Simulation summary

PtFe3Hf4 (P4/mmm) by DFT-PBEsol → unit cell volume (8 atoms) 124.8 Å³
FrVTeO6 (Imma) by DFT-r2SCAN → unit cell volume (Z = 4) 509.0 Å³
AgAuBa2As2 (Amm2) by DFT-PBEsol → unit cell volume 319.1 Å³, number of atoms in the cell 12
Co4MgB4 (Cmme) by DFT-r2SCAN → unit cell volume (36 atoms) 343.4 Å³
SnPt6Sc (P4/mmm) by DFT-r2SCAN → unit cell volume (8 atoms) 128.2 Å³
NdS (Fm-3m) by PBE+U → unit cell volume 189.6 Å³, number of formula units Z 4
NiCuCa2O6 (P4/mmm) by DFT-PBEsol → unit cell volume 104.1 Å³, number of atoms in the cell 10
GaAu2Zr (Fm-3m) by PET-OMat-S (machine-learned potential) → unit cell volume 297.3 Å³, number of formula units Z 4
GaNiV (P6_3/mmc) by PET-OMAD-S (machine-learned potential) → unit cell volume 73.68 Å³, number of atoms in the cell 6, volume per atom 12.28 Å³
Cu3Ni3Zr2 (R32) by DFT-r2SCAN → unit cell volume (hexagonal axes) 327.8 Å³, number of atoms in the cell 24
V4SrNa2O12 (P4/nbm) by MACE-MPA-0 (machine-learned potential) → unit cell volume (38 atoms) 595.3 Å³
GaAl3O6 (R3) by SevenNet-0 (machine-learned potential) → unit cell volume (hexagonal axes, 30 atoms) 271.9 Å³
ZrBa2S2Te2 (I4/mmm) by DFT-r2SCAN → unit cell volume 447.0 Å³, number of atoms in the cell 14
SnZn2Co2Si (Amm2) by DFT-r2SCAN → unit cell volume 181.5 Å³, number of formula units Z 2
HfMgN2 (I4_1/amd) by DFT-HSE06 → unit cell volume (16 atoms) 176.4 Å³
Sn2Mn6B (Fm-3m) by DFT-r2SCAN → unit cell volume 543.6 Å³, number of formula units Z 4